Computed values

BiInSnGeTe6 [R3] (temperature: 900, bands: hse06, carriers: electrons, doping: 19) was studied in r2SCAN's bands fitted to HSE06's (with spin-orbit coupling), where its E$_g$ of the adopted band structure in HSE06 with spin-orbit interaction equals 0.95 eV.
Within r2SCAN's bands fitted to HSE06's (with spin-orbit coupling), Mg$_2$NbN$_3$ [C2/c] is found to have an E$_g$ of the adopted band structure in HSE06 with spin-orbit interaction of 2.31 eV.
Within r2SCAN's bands fitted to HSE06's (with spin-orbit coupling), IrSbAs [P2$_1$/c] (temperature: 600, bands: hse06, carriers: holes, doping: 19) is found to have an E$_g$ of the adopted band structure in HSE06 with spin-orbit interaction of 1.26 eV.